DFT results

Formula	Space group	System	Functional	Energy relative to the P1 order with 67% unlike pairs [meV/atom]
triclinic Ag₂Al₂S₂TeSe	P1	P1 order with 50% unlike pairs	GGA-PBEsol	145.9